trigonal Al₄As₂NP in P3m1
functional: SCAN+rVV10
unit cell volume (8 atoms): 149.9 Å³
volume per atom: 18.73 Å³

Pd4Cd2Ag3 in Immm
functional: r²SCAN
unit cell volume (Z = 2): 300.0 Å³

alpha-Ga2O3 in R-3c
functional: PBE
unit cell volume (hexagonal axes): 306.6 Å³
number of formula units Z: 6

CdHgBr4 in C2/m
functional: PBE+D3(BJ)
unit cell volume: 355.1 Å³
number of formula units Z: 2
volume per atom: 29.59 Å³

Ra2CdBi2 in Ibam
functional: r2SCAN+rVV10
unit cell volume: 839.8 Å³
number of atoms in the cell: 20

Ti8PbSi3N4 in R-3m
functional: HSE06
unit cell volume (hexagonal axes): 622.3 Å³
number of atoms in the cell: 48

rhombohedral GaInP₂ in R3̄m
functional: PBEsol
unit cell volume (hexagonal axes): 547.6 Å³
number of atoms in the cell: 24

tetragonal Ca₃Ga₂O₆ in I4/mmm
functional: SCAN
unit cell volume: 268.9 Å³
number of formula units Z: 2
volume per atom: 12.22 Å³

tetragonal GeO₄Sn in I4₁/amd
functional: r2SCAN+rVV10
unit cell volume: 271.7 Å³
number of atoms in the cell: 24

Ba4Be4Si19 in P42mc
functional: r²SCAN
unit cell volume: 1075 Å³
number of formula units Z: 2
volume per atom: 19.91 Å³

tetragonal AgFe in P4/mmm
functional: EAM (force field)
unit cell volume: 29.95 Å³
number of formula units Z: 1

tetragonal BiO₂Y₂ in I4/mmm
functional: MACE-MPA-0 (machine-learned potential)
unit cell volume (Z = 2): 205.4 Å³

cubic titanium monosilicide in P2₁3
functional: r2SCAN+rVV10
unit cell volume (Z = 4): 121.3 Å³

rhombohedral BiCl₆Cu₂K in R3̄
functional: vdW-DF-cx
unit cell volume (hexagonal axes, 30 atoms): 872.5 Å³

Cu2CdGeSeS3 in P1
functional: r²SCAN
unit cell volume (8 atoms): 165.2 Å³

Bi4Sb in I4/mmm
functional: PBE
unit cell volume: 307.7 Å³
number of formula units Z: 2
volume per atom: 30.77 Å³